Calculated properties

Pmn21 Ag3PS4(110) on Pmc21 ScAlN2(010) [wurtzite (10-10)]; r2SCAN+rVV10 with HSE06 band edges; valence offset (film less substrate): -0.312 eV; conduction offset (film less substrate): -2.23 eV
rhombohedral boron subphosphide (101̄1) grown on cubic cobalt chromite (110); r2SCAN+rVV10 with HSE06 band edges; valence offset (film less substrate): 0.445 eV; conduction offset (film less substrate): -0.205 eV
F-43m BeS(110) on Fd-3m Si(111); r2SCAN+rVV10 with HSE06 band edges; valence offset (film less substrate): -2.15 eV; conduction offset (film less substrate): 0.808 eV
tetragonal bismuth oxychloride (001) grown on monoclinic Ba₂Bi₂O₅(100); r2SCAN+rVV10 with HSE06 band edges; valence offset (film less substrate): -0.94 eV
tetragonal zinc tin phosphide (100) grown on tetragonal Si₃Ge(110) [diamond structure (100)], lattice match 2; HSE06 (remark: not checked against measurements); valence offset (film less substrate): -0.78 eV; conduction offset (film less substrate): 0.10 eV
P63/mmc YCuO2(10-10) on C2/m Gd3BiO3(001); r2SCAN+rVV10 with HSE06 band edges (remark: 4f levels left out); valence offset (film less substrate): -2.89 eV; conduction offset (film less substrate): 0.42 eV
tetragonal yttrium orthovanadate (110) grown on hexagonal aluminum nitride (101̄0); r2SCAN+rVV10 with HSE06 band edges; valence offset (film less substrate): -2.39 eV; conduction offset (film less substrate): -3.58 eV
tetragonal zinc tin antimonide (100) grown on tetragonal HgCdTe₂(001) [zincblende (100)]; HSE06 (remark: not checked against measurements); valence offset (film less substrate): 0.65 eV; conduction offset (film less substrate): 0.56 eV
cubic silicon(100) grown on hexagonal SrAgP(101̄0); r2SCAN+rVV10 with HSE06 band edges; valence offset (film less substrate): -0.49 eV; conduction offset (film less substrate): -0.31 eV
trigonal magnesium iodide (0001) grown on trigonal calcium magnesium nitride (0001); r2SCAN+rVV10 with HSE06 band edges; valence offset (film less substrate): -3.16 eV; conduction offset (film less substrate): -2.32 eV
hexagonal potassium arsenide (0001) grown on cubic cuprous oxide (111); r2SCAN+rVV10 with HSE06 band edges; valence offset (film less substrate): -0.0974 eV; conduction offset (film less substrate): -1.32 eV
cubic cuprous oxide (110) grown on tetragonal germanium dioxide (100); r2SCAN+rVV10 with HSE06 band edges; valence offset (film less substrate): 3.32 eV; conduction offset (film less substrate): 1.52 eV
rhombohedral MgAl₂Se₄(0001) grown on rhombohedral RbTbS₂(101̄4), lattice match 2; r2SCAN+rVV10 with HSE06 band edges (remark: 4f levels left out); valence offset (film less substrate): 0.0361 eV; conduction offset (film less substrate): -1.13 eV
cubic strontium selenide (100) grown on silica(110) [I4̄2d], lattice match 2; r2SCAN+rVV10 with HSE06 band edges; valence offset (film less substrate): 3.04 eV; conduction offset (film less substrate): -1.84 eV
hexagonal beryllium oxide (101̄0) grown on monoclinic zinc metasilicate (100); r2SCAN+rVV10 with HSE06 band edges; valence offset (film less substrate): -0.793 eV; conduction offset (film less substrate): 3.25 eV
R-3c Ga2O3(0001) on F-43m InAs(111)A; r2SCAN+rVV10 with HSE06 band edges; valence offset (film less substrate): -3.36 eV; conduction offset (film less substrate): 0.982 eV
tetragonal Sr₄As₂O(110) grown on orthorhombic Rb₂Se₃(110); r2SCAN+rVV10 with HSE06 band edges; valence offset (film less substrate): 1.07 eV; conduction offset (film less substrate): 1.27 eV
monoclinic yttrium tantalate (001) grown on monoclinic HZO(102̄) [ferroelectric hafnia (210)]; r2SCAN+rVV10 with HSE06 band edges; valence offset (film less substrate): -0.47 eV; conduction offset (film less substrate): -0.55 eV
tetragonal AlInP₂(112) [zincblende (110)] grown on cubic beryllium telluride (110); r2SCAN+rVV10 (remark: not checked against measurements); valence offset (film less substrate): -0.44 eV; conduction offset (film less substrate): -0.67 eV
I-42m Ag2BaGeS4(100) on R-3m NaTmS2(0001); r2SCAN+rVV10 with HSE06 band edges (remark: 4f levels left out); valence offset (film less substrate): -0.763 eV; conduction offset (film less substrate): -2.30 eV
trigonal lanthanum oxide (0001) grown on orthorhombic Ba₂ZnSb₂(110); r2SCAN+rVV10 with HSE06 band edges; valence offset (film less substrate): -3.27 eV; conduction offset (film less substrate): 1.38 eV
cubic indium arsenide (110) grown on cubic beryllium selenide (110); r2SCAN+rVV10 with HSE06 band edges; valence offset (film less substrate): 1.24 eV; conduction offset (film less substrate): -1.81 eV
tetragonal copper gallium diselenide (103) grown on tetragonal silver gallium sulfide (103), lattice match 2; r2SCAN+rVV10 (remark: not checked against measurements); valence offset (film less substrate): 0.86 eV; conduction offset (film less substrate): -0.14 eV
tetragonal barium tungstate (001) grown on orthorhombic calcium titanate (010); r2SCAN+rVV10 with HSE06 band edges; valence offset (film less substrate): -0.871 eV; conduction offset (film less substrate): 1.42 eV